formula & space group & theory & remark & net magnetic moment [μB per formula unit] \\
\hline
Bi2Sn2La5 & Cmce & DFT-PBEsol & - & 0.00 \\
SnB2F8 & Fm-3m & HSE06+D3 & - & 0.00 \\
Co3Ca2As4 & P4mm & BLYP & another spin order may be lower & 0.91 \\
Al5TiY4 & P4/mmm & hybrid DFT (HSE06) & another spin order may be lower & 1.06 \\